Simulation summary

PtGeAs [Pbca, No. 61] by r²SCAN shifted to the HSE06 gap -> calculated blueshift of the absorption onset from the bandgap 0.50 eV, direct-transition absorption onset at α = 10 × 10⁴ cm⁻¹ 1.08 eV, optical absorption coefficient for vertical transitions at a wavelength of 589 nm 51 per μm, theoretical maximum power conversion efficiency of a 0.5 μm thick solar cell from direct absorption 6.6 %
Sc2CrPd9 [P4/mmm] by r2SCAN -> modulus of elasticity in shear 58.6 GPa, Young's modulus E 157 GPa, Poisson's ratio 0.34, volumetric mass density 9.88 g/cc, K 160 GPa, elastic anisotropy index Aᵁ 1.4
Na6CdGe2 [C2/m] by HSE06 -> calculated energy band gap 0.00 eV
AgCuCdSiTe4 [I-4, No. 82] by r²SCAN+SOC -> mean atomic volume 29.7 Å³/atom
Ni5InSe [P4/mmm, No. 123] by r2SCAN -> C11 213 GPa, C12 145 GPa, C13 139 GPa, C33 201 GPa, C44 62.5 GPa, C66 68.7 GPa
ordered Mg0.5Zn2.5Au [Immm, No. 71] by r2SCAN -> Au 5d projected DOS at the Fermi level (states/eV per Au atom) 0.047, Zn 3d projected DOS at the Fermi level (states/eV per Zn atom) 0.005
MoRu3 [P-6m2] by PBEsol+DMFT at 600 K with a fixed double counting, paramagnetic -> Eg (DMFT, paramagnetic) 0.0 eV, DMFT mass renormalization 1.14, DMFT electronic specific heat coefficient per formula unit 11.2 mJ/(mol K²), largest equal-time local moment along one axis in DMFT 1.76 Bohr magnetons, max. long-lived local moment mz (DMFT, PM phase) 0.10 Bohr magnetons
Y2Pd [I4/mmm, No. 139] by r2SCAN -> average Bader volume of Pd 31.3 Å³
FeCoRh4Ga2 [P4/mmm] by r2SCAN -> wavelength at the reflectance minimum 620 nm, R at the reflectance dip 53 %
SrCu5P2 [R-3m, No. 166] by r2SCAN -> formation energy from the elements -0.21 eV per atom
Rb2NpF7 [C2/c, No. 15] by r²SCAN+U -> calculated smallest direct gap 1.58 eV, calculated Eg^SOC 1.46 eV
C16H30CrO4P2 [P-1] by r²SCAN+rVV10 -> hole effective mass at 19° from the c* axis 27 m0
CsLa3CBr6 [C2/m, No. 12] by r²SCAN+rVV10 -> calculated energy band gap 0.50 eV
CuPt-type In0.5Ga0.5As by LDA (remark: doubtful: it includes the strain energy of another functional's geometry) -> energy difference ΔE with respect to the Cmmm phase -401.5 meV per atom
Ca4Zn2N2BiSb [P4/mmm, No. 123] by MACE-MPA-0 (machine-learned potential) -> formation energy from the elements -0.74 eV per atom
BaCu2AlS4 [I-42m] by PBEsol -> mean atomic volume 20.2 Å³/atom